DFT results

Task: estimate the DFT-r2SCAN result for the Zr8C2N3(11-1) surface [C2/m].
Answer: surface energy 2.12 J/m2

Q: What does DFT-r2SCAN give for the Ta2CrB2(201) surface [P4/mbm] (terminated by B over Ta)?
A: The surface energy is 3.53 J/m2.

Q: What does DFT-r2SCAN give for the La3Ni2B2N3(101) surface [I4/mmm] (terminated by half a plane of N over La and Ni)?
A: The surface energy is 1.59 J/m2.

Task: estimate the DFT-r2SCAN result for the Ga2Al3(10-11) surface [R-3m].
Answer: surface energy 0.70 J/m2

Q: What does DFT-PBEsol give for the MgHgZnTe3(010) surface [Cm] (8.9 Å film)?
A: The surface energy is 0.27 J/m2.

Q: What does DFT-r2SCAN give for the Fe5Si(10-10) surface [P-3m1] (terminated by 2 Fe over FeSi)?
A: The surface energy is 2.54 J/m2.

Q: What does DFT-PBEsol give for the (100) surface of CuMoO4-III [P-1] (9.3 Å film) (remark: not the ground state)?
A: The surface energy is 2.38 J/m2.

Q: What does DFT-r2SCAN give for the (10-1) surface of K2SnBi [P21/m]?
A: The surface energy is 0.27 J/m2.

Q: What does DFT-r2SCAN give for the (10-10) surface of ThNi2Al3 [P6/mmm] (no spin)?
A: The surface energy is 1.57 J/m2.

Q: What does r²SCAN+rVV10 give for the TiNb3S6(0001) surface [P6_322]?
A: The surface energy is 1.17 J/m2.

Q: What does r²SCAN+rVV10 give for the Li3PSe4(230) surface [Pmn2_1]?
A: The surface energy is 0.33 J/m2.

Q: What does DFT-r2SCAN give for the Ba2Cu(PO4)2(001) surface [C2/m] (terminated by O over O and Ba)?
A: The surface energy is 0.37 J/m2.

Q: What does DFT-r2SCAN give for the Zr3Se(110) surface [P4_2/n] (terminated by Zr over Zr and ZrSe)?
A: The surface energy is 1.43 J/m2.

Q: What does DFT-r2SCAN give for the HfTa3Ir4Sn4(111) surface [P-43m]?
A: The surface energy is 1.92 J/m2.

Q: What does DFT-r2SCAN give for the Sr7Ga16PoTe16Se16(101) surface [P2]?
A: The surface energy is 0.22 J/m2.

Task: estimate the BEEF-vdW result for the WGeAs(100) surface [C2/m] (12.0 Å film) (remark: doubtful: it includes the strain energy of another functional's geometry).
Answer: surface energy 1.56 J/m2

Task: estimate the DFT-r2SCAN result for the Zr2Ir3Pt3(001) surface [P4mm].
Answer: surface energy 2.28 J/m2

Task: estimate the DFT-r2SCAN result for the Nd2NCl3(110) surface [Pbcn] (terminated by half a plane of Cl over Cl).
Answer: surface energy 0.39 J/m2

Q: What does DFT-r2SCAN give for the (01-12) surface of Na2HfWO6 [R-3]?
A: The surface energy is 1.18 J/m2.

Task: estimate the DFT-r2SCAN result for the WRu2Ir(001) surface [Pmm2].
Answer: surface energy 2.95 J/m2

Task: estimate the DFT-r2SCAN result for the MnNi3Ga(131) surface [Cmmm].
Answer: surface energy 2.01 J/m2

Task: estimate the DFT-PBEsol result for the La6Co2N(110) surface [C2/m] (14.9 Å film).
Answer: surface energy 0.72 J/m2

Task: estimate the r²SCAN+rVV10 result for the Cu3GeS4(110) surface [Pmn2_1].
Answer: surface energy 0.53 J/m2

Task: estimate the DFT-r2SCAN result for the CaCu6Ge2(113) surface [P4/mmm].
Answer: surface energy 1.24 J/m2

Q: What does r²SCAN+rVV10 give for the beta-FeSe(001) surface [P4/nmm] (terminated by Se over 2 Fe)?
A: The surface energy is 0.18 J/m2.

Task: estimate the DFT-r2SCAN result for the Fe3Ni3B2(111) surface [P2_1].
Answer: surface energy 2.43 J/m2

Task: estimate the DFT-r2SCAN result for the WFe(10-11) surface [P6_3/mmc].
Answer: surface energy 2.89 J/m2

Q: What does DFT-r2SCAN give for the RbPd4S2(100) surface [P4_2/mnm]?
A: The surface energy is 0.53 J/m2.

Task: estimate the r²SCAN+U result for the (110) surface of NaCr2W2OF11 [C2] (remark: may be polar).
Answer: surface energy 0.91 J/m2

Task: estimate the DFT-r2SCAN result for the (114) surface of MgCd2ZnTe4 [P-4m2].
Answer: surface energy 0.30 J/m2

Q: What does r²SCAN+rVV10 give for the C(311) surface [Fd-3m]?
A: The surface energy is 5.08 J/m2.
In the lab, C (diamond, Fd-3m) shows a surface energy of 5 J/m² (freshly cleaved, rounded value).

Task: estimate the DFT-r2SCAN result for the HfCrP(210) surface [Pnma].
Answer: surface energy 1.76 J/m2